A manganese-on-copper substitution (MnCu) in Cu3Ir4O12 (space group Im-3, cubic) (1 in 6) was studied in hybrid DFT (HSE06) (remark: doubtful: the cell isn't fully relaxed), where its substitution energy equals -5.8 eV.

Within DFT (r2SCAN), an arsenic-on-tellurium substitution (AsTe) in HgRbCsTe (space group F-43m, cubic) (1 in 8) is found to have a substitution energy of 2.9 eV.

A Mn dopant on an Y site (17-fold site) in tetragonal YSi₃ (space group I4/mmm) (1 out of 8) was studied in PET-OMat-S (machine-learned potential), where its substitution energy equals 2.7 eV.

Within DFT (PBEsol), a manganese-on-aluminum substitution (MnAl) in AlB2 (space group P6/mmm, hexagonal) (1 in 24) (remark: doubtful) is found to have a substitution energy of -0.6 eV.

Within DFT (r2SCAN), a palladium-on-zirconium substitution (PdZr) in t-ZrO2 (1 in 16) is found to have a substitution energy of 10.9 eV.

A palladium-on-rhodium substitution (PdRh) in RhIr5 (space group Amm2, orthorhombic) (1 in 6) was studied in DFT-LDA (remark: doubtful: it includes the strain energy of another functional's geometry), where its substitution energy equals 0.4 eV.

Within DFT (r2SCAN), Li substituting for Cu (site 2 of 5) in Y2Cu7Al (space group P-4m2) (1 in 28) is found to have a substitution energy of 0.1 eV.

Within DFT-LDA, an arsenic-on-sulfur substitution (AsS) (site 3 of 5) in Zn7MgS5Se3 (space group Cm, monoclinic) (1 in 10) (remark: doubtful: it includes the strain energy of another functional's geometry) is found to have a substitution energy of 2.5 eV.

Within MACE-MPA-0 (machine-learned potential), Cr substituting for Cu in L11 PtCu (space group R-3m) (1 in 16) is found to have a substitution energy of 0.2 eV.

An aluminum-on-zinc substitution (AlZn) (site 5 of 5) in Zn5Mg2S6Se (space group R3m, rhombohedral) (1 in 15) was studied in DFT (PBEsol), where its substitution energy equals 1.1 eV.

Within DFT (r2SCAN), a sulfur-on-oxygen substitution (SO) (site 3 of 6) in CuI2O6 (space group P21, monoclinic) (1 in 24) is found to have a substitution energy of 2.1 eV.

A tellurium-on-molybdenum substitution (TeMo) in rocksaline MoMgN2 (1 in 8) was studied in DFT (PBEsol), where its substitution energy equals 7.8 eV.

A silver-on-magnesium substitution (AgMg) in Y2MgTe4 (space group I41/amd, tetragonal) (1 in 4) was studied in DFT (PBEsol), where its substitution energy equals 2.0 eV.

A sulfur-on-selenium substitution (SSe) (site 3 of 3) in WSe6ICl6 (space group P-1, triclinic) (1 in 12) was studied in r²SCAN+D3(BJ), where its substitution energy equals 0.0 eV.

A chlorine-on-arsenic substitution (ClAs) in InAs (1 in 16) was studied in hybrid DFT (HSE06) (remark: doubtful: it includes the strain energy of another functional's geometry), where its substitution energy equals 1.5 eV.

Zn substituting for Al in W3Al (space group Pm-3n) (1 in 8) was studied in DFT (PBEsol), where its substitution energy equals 0.9 eV.

A germanium-on-gallium substitution (GeGa) in Al2GaScN4 (space group Cmmm, orthorhombic) (1 in 4) was studied in PET-OMat-S (machine-learned potential), where its substitution energy equals 1.3 eV.

Cd substituting for Al in Sc3CoAl3Sn2 (space group P31m) (1 in 9) was studied in rev-vdW-DF2 (remark: doubtful: it includes the strain energy of another functional's geometry), where its substitution energy equals 0.7 eV.

Zr substituting for Sr in SrAg5 (space group F-43m) (1 in 4) was studied in r²SCAN-L (remark: doubtful: it includes the strain energy of another functional's geometry), where its substitution energy equals 1.6 eV.

A tantalum-on-calcium substitution (TaCa) in IrCaB (space group C2/m, monoclinic) (1 in 12) was studied in DFT (r2SCAN), where its substitution energy equals 2.1 eV.

Within hybrid DFT (HSE06), a zirconium-on-titanium substitution (ZrTi) (14-fold site) in Ga2Ti6C (space group P-62m, hexagonal) (1 in 18) is found to have a substitution energy of 0.6 eV.

A cadmium-on-copper substitution (CdCu) in InCuSi2O6 (space group R3, rhombohedral) (1 in 4) was studied in DFT (r2SCAN), where its substitution energy equals 0.6 eV.

Within rVV10, a tellurium-on-selenium substitution (TeSe) (site 1 of 3) in monoclinic As2Se3 (1 in 24) is found to have a substitution energy of 0.4 eV.

Within hybrid DFT (HSE06), a molybdenum-on-ruthenium substitution (MoRu) in WC-type RuB (1 in 18) is found to have a substitution energy of 1.0 eV.